[r2SCAN+rVV10] PRhSc (Pnma): density = 6.61 g/cm³, energy above competing phases = -75 meV/atom, cohesive energy = 5.94 eV/atom, states at Fermi level = 0.63 per eV per atom
[r2SCAN+rVV10] Ag2F6Pd (P-3m1): density = 6.61 g/cm³, cohesive energy = 3.22 eV/atom
[r²SCAN] Ca2EuO6Sb (R3): density = 5.40 g/cm³, energy above competing phases = 25 meV/atom, cohesive energy = 5.32 eV/atom
[r²SCAN] BSi2TcTi4 (Ima2): density = 5.33 g/cm³, energy above competing phases = 40 meV/atom, cohesive energy = 5.88 eV/atom, states at Fermi level = 0.48 per eV per atom
[r2SCAN+U] Cu2FeO4V (P2/m): density = 5.46 g/cm³, energy above competing phases = 26 meV/atom
[r2SCAN+U+rVV10] NaFeCl4 (sodium tetrachloroferrate(III)) (P212121): density = 2.44 g/cm³, energy above competing phases = 12 meV/atom
[r²SCAN] SrNiPt2Si2 (Cmmm): density = 9.98 g/cm³, cohesive energy = 5.33 eV/atom, states at Fermi level = 0.54 per eV per atom
[r²SCAN] GeNi2Sr (R-3m): density = 6.06 g/cm³, energy above competing phases = 1 meV/atom, cohesive energy = 4.16 eV/atom, states at Fermi level = 0.55 per eV per atom
[r²SCAN] CsHO6Ta2 (Cc): density = 6.62 g/cm³, energy above competing phases = -10 meV/atom, cohesive energy = 6.32 eV/atom
[r2SCAN+rVV10] N2SeTi2 (Immm): density = 4.63 g/cm³, cohesive energy = 5.99 eV/atom
[r²SCAN] O7SbSc3 (R-3c): density = 4.56 g/cm³, energy above competing phases = 152 meV/atom, cohesive energy = 6.14 eV/atom
[r2SCAN+D4] SiH3Cl (silyl chloride) (P21/c): density = 1.36 g/cm³, energy above competing phases = -6 meV/atom
[vdW-DF-cx] LaI2 (lanthanum diiodide) (P-3m1): density = 5.68 g/cm³, energy above competing phases = 79 meV/atom, states at Fermi level = 0.77 per eV per atom
[r²SCAN] Ir2P2Tm (P4/nmm): density = 12.94 g/cm³, energy above competing phases = 29 meV/atom, states at Fermi level = 0.30 per eV per atom
[r²SCAN] MnFe2B3 (P21/c): density = 6.69 g/cm³, energy above competing phases = 23 meV/atom, cohesive energy = 5.51 eV/atom, states at Fermi level = 0.48 per eV per atom
[r²SCAN] HfNi4Si2 (P42/mnm): density = 9.03 g/cm³, energy above competing phases = 72 meV/atom, cohesive energy = 5.54 eV/atom, states at Fermi level = 0.63 per eV per atom